Calculated properties

tetragonal LaNiCuGaSn in P4/nmm
functional: r2SCAN
minimum Ni–Ga interatomic distance: 2.39 Å
minimum Cu–Ga interatomic distance: 2.51 Å
minimum Ni–Sn interatomic distance: 2.60 Å
minimum La–Cu interatomic distance: 3.22 Å

monoclinic Mg$_{2}$Ir$_{2}$Ga$_{3}$ in C2/m
functional: r2SCAN
minimum Ir–Ga interatomic distance: 2.46 Å
minimum Mg–Ir interatomic distance: 2.74 Å

monoclinic CuNiCr$_{2}$O$_{8}$ in C2/m
functional: r²SCAN+U
minimum Cr–O interatomic distance: 1.61 Å
minimum Cu–O interatomic distance: 1.89 Å
minimum Ni–O interatomic distance: 2.00 Å

orthorhombic Ba$_{2}$Pt$_{5}$Ga$_{4}$ in Fmmm
functional: r2SCAN
minimum Pt–Ga interatomic distance: 2.53 Å
minimum Ba–Ga interatomic distance: 3.35 Å